Simulation summary

We ran PBEsol on chalcopyrite-type CuN2P and found that its conventional cell volume is 151.5 Å³, its number of formula units Z is 4 and its volume per atom is 9.466 Å³.
We ran r2SCAN on Ge2InLa2PbPt2 (No. 71) and found that its conventional cell volume is 749.1 Å³ and its number of atoms in the cell is 32.
We ran PBEsol on MgPt (No. 198) and found that its conventional cell volume is 127.0 Å³, its number of atoms in the cell is 8 and its volume per atom is 15.88 Å³.
We ran PBEsol on CuNi2Sn (No. 38) and found that its conventional cell volume (Z = 4) is 205.2 Å³.
When calcium ferrite-type CaAl2O4 (Pnma) is calculated with r²SCAN+rVV10, the conventional cell volume (28 atoms) is 261.0 Å³.
When δ-Al3Pd2 (No. 164) is calculated with PET-OMat-S (machine-learned potential), the conventional cell volume is 81.33 Å³ and the number of formula units Z is 1.
When CsN2Nb (No. 227) is calculated with LDA, the conventional cell volume is 696.7 Å³ and the number of formula units Z is 8.
When FeIr4 (No. 87) is calculated with HSE06 (remark: not the ground state), the conventional cell volume is 138.5 Å³, the number of formula units Z is 2 and the volume per atom is 13.85 Å³.
We ran PET-MAD-S 1.6+D3(BJ) (machine-learned potential) on GaInN3Sc (No. 8) and found that its conventional cell volume (Z = 4) is 267.4 Å³.
We ran r2SCAN on PbSn(AsO4)2 (C2/m) and found that its conventional cell volume is 347.3 Å³, its number of formula units Z is 2 and its volume per atom is 14.47 Å³.
When Pb6S2Se3Te (No. 10) is calculated with r²SCAN+rVV10, the conventional cell volume (Z = 1) is 345.6 Å³ and the volume per atom is 28.80 Å³.
We ran r²SCAN+U on Br6LiNa2U (No. 14) and found that its conventional cell volume (20 atoms) is 586.0 Å³.
We ran r²SCAN+rVV10 on Ge2P4Si (No. 62) and found that its conventional cell volume is 593.6 Å³ and its number of formula units Z is 4.
When Ag2In2Y (No. 139) is calculated with revTPSS, the conventional cell volume (10 atoms) is 224.6 Å³.
We ran Tersoff (force field) on GeSi6 (R3m) and found that its conventional cell volume (hexagonal axes) is 855.9 Å³ and its number of atoms in the cell is 42.
When AlOSc3 (No. 221) is calculated with LAK, the conventional cell volume (5 atoms) is 86.19 Å³.
We ran r²SCAN+rVV10 on LiTa2S4 (P-3m1) and found that its conventional cell volume is 120.1 Å³, its number of atoms in the cell is 7 and its volume per atom is 17.16 Å³.
We ran PBEsol on KNa2AuO (P4/mmm) and found that its conventional cell volume is 110.0 Å³, its number of atoms in the cell is 5 and its volume per atom is 21.99 Å³.
We ran r2SCAN on AgCo2La6 (No. 71) and found that its conventional cell volume (36 atoms) is 1024 Å³.
When BiSY2 (No. 227) is calculated with PBEsol, the conventional cell volume is 1598 Å³ and the number of formula units Z is 16.
We ran r2SCAN on CsF2H (No. 12) and found that its conventional cell volume is 186.3 Å³ and its number of atoms in the cell is 8.
We ran r2SCAN on Pd3Te4 (C2/m) and found that its conventional cell volume (Z = 2) is 330.8 Å³ and its volume per atom is 23.63 Å³.
When Ge2N8Si3Sn (No. 6) is calculated with PET-OMat-S (machine-learned potential), the conventional cell volume (14 atoms) is 171.6 Å³.
We ran PBEsol+D3(BJ) on BrKO3 (No. 160) and found that its conventional cell volume (hexagonal axes, Z = 3) is 236.5 Å³.
We ran r2SCAN on C2CoNaO6 (No. 146) and found that its conventional cell volume (hexagonal axes, 30 atoms) is 302.7 Å³.
When Cl4Hf (No. 15) is calculated with PBE+D3(BJ), the conventional cell volume (20 atoms) is 549.5 Å³.
When ClTl (No. 63) is calculated with r²SCAN+rVV10, the conventional cell volume is 234.9 Å³ and the number of formula units Z is 4.
When Br3CsMn (No. 194) is calculated with r²SCAN+D4, the conventional cell volume (10 atoms) is 323.6 Å³.
We ran rev-vdW-DF2 on Cl4CrFe (No. 8) and found that its conventional cell volume is 252.3 Å³ and its number of atoms in the cell is 12.
We ran MACE-MPA-0 (machine-learned potential) on rhombohedral FeLaO3 and found that its conventional cell volume (hexagonal axes, Z = 6) is 376.5 Å³.
When GaTcTi2 (No. 123) is calculated with r2SCAN, the conventional cell volume is 60.68 Å³, the number of atoms in the cell is 4 and the volume per atom is 15.17 Å³.
We ran MS1 on BaN2V (No. 129) and found that its conventional cell volume is 122.6 Å³, its number of formula units Z is 2 and its volume per atom is 15.32 Å³.